Computed values

ScMgAuZn (F-43m) | r2SCAN | Sc 3d PDOS per atom integrated over occupied states: 2.3 | barycentre of the filled part of the Sc 3d band referenced to the Fermi energy: -1.88 eV | Au 5d PDOS per atom integrated over occupied states: 9.7 | barycentre of the filled part of the Au 5d band referenced to the Fermi energy: -5.11 eV | Zn 3d PDOS per atom integrated over occupied states: 10 | barycentre of the filled part of the Zn 3d band referenced to the Fermi energy: -7.47 eV
Nd$_{2}$CdHg (P4/mmm), SL with (m, n) = (1, 1) | PBEsol | net magnetic moment μ: 1.89 μB/atom